First-principles data

| formula | symmetry | system | method | (PF/τ)_max (300 K, abs(S) ≥ 100 μV/K) [×10¹⁰ W/(m K² s)] | (PF/τ)_max (600 K, abs(S) ≥ 100 μV/K) [×10¹⁰ W/(m K² s)] |
|---|---|---|---|---|---|
| CuZn2GaTe4 | I-42m | electrons in the conduction band | HSE06+SOC | 5.7 | 21 |